We ran MACE-MPA-0 (machine-learned potential) on TlAsGe2N4 in I-4 and found that its unit cell volume is 229.0 Å³, its number of atoms in the cell is 16 and its volume per atom is 14.31 Å³. We ran r2SCAN meta-GGA on Zn4HgSe2Te3 in R3m and found that its unit cell volume (hexagonal axes) is 824.7 Å³, its number of atoms in the cell is 30 and its volume per atom is 27.49 Å³. When SnNiSe in P213 is calculated with PET-MAD-S 1.6 (machine-learned potential), the unit cell volume (12 atoms) is 222.5 Å³. When L12 Pd3V is calculated with SCAN+rVV10 (remark: not the ground state), the unit cell volume is 56.95 Å³ and the number of atoms in the cell is 4. We ran PET-OMAD-S (machine-learned potential) on α-tungstia in P4/nmm and found that its unit cell volume is 111.3 Å³ and its number of atoms in the cell is 8. We ran HSE06 hybrid DFT on Cd3S2Te in Imm2 and found that its unit cell volume (12 atoms) is 341.2 Å³ and its volume per atom is 28.43 Å³. We ran r2SCAN meta-GGA on SnZrScC in P63mc and found that its unit cell volume (Z = 2) is 145.0 Å³ and its volume per atom is 18.13 Å³. We ran r2SCAN meta-GGA on Y3Mg5 in I4/mmm and found that its unit cell volume is 419.2 Å³ and its number of atoms in the cell is 16. We ran HSE06 hybrid DFT on BaHgO2 in R-3m and found that its unit cell volume (hexagonal axes, Z = 3) is 286.8 Å³. We ran DFT (PBEsol) on Sn3Ni in P63/m and found that its unit cell volume (8 atoms) is 170.7 Å³ and its volume per atom is 21.33 Å³. When Ge2Y2O5 in P-3m1 is calculated with rVV10, the unit cell volume is 135.7 Å³ and the number of formula units Z is 1. When HfRb2Cl4Br2 in I4/mmm is calculated with DFT (PBEsol), the unit cell volume (Z = 2) is 544.2 Å³. When Li2Ti2VN5 in C2/c is calculated with r2SCAN meta-GGA, the unit cell volume is 860.0 Å³, the number of formula units Z is 8 and the volume per atom is 10.75 Å³. When Zr3ScC in Pm-3m is calculated with DFT (PBEsol), the unit cell volume is 96.48 Å³ and the number of atoms in the cell is 5. We ran DFT (PBEsol) on Al5Mo in P6322 and found that its unit cell volume is 182.0 Å³ and its number of formula units Z is 2. We ran HSE06+D3(BJ) on Bi2OS2 in C2/m and found that its unit cell volume is 436.6 Å³ and its number of atoms in the cell is 20. When Bi2Sr4O in I4mm is calculated with PET-OMat-S+D3(BJ) (machine-learned potential), the unit cell volume is 435.5 Å³, the number of formula units Z is 2 and the volume per atom is 31.10 Å³. When Mg3Se2S in Cc is calculated with HSE06 hybrid DFT, the unit cell volume is 601.4 Å³ and the number of formula units Z is 4. We ran PET-OMat-S (machine-learned potential) on zinc tin diarsenide (ZnSnAs2) in R3m and found that its unit cell volume (hexagonal axes) is 316.4 Å³ and its number of atoms in the cell is 12. We ran DFT (PBE) on Sn3Mg2O5 in R3m and found that its unit cell volume (hexagonal axes) is 495.0 Å³ and its number of formula units Z is 3. When Ga3InB2P6 in C2 is calculated with MACE-MPA-0 (machine-learned potential), the unit cell volume (24 atoms) is 433.6 Å³ and the volume per atom is 18.07 Å³. We ran mBEEF on In2La4O in I4/mmm and found that its unit cell volume is 417.6 Å³ and its number of formula units Z is 2. We ran HSE03 on Ti2WHfC4 in R3m and found that its unit cell volume (hexagonal axes) is 254.9 Å³ and its number of atoms in the cell is 24. When CsCl-type MoTa is calculated with MS2, the unit cell volume (2 atoms) is 32.87 Å³ and the volume per atom is 16.43 Å³.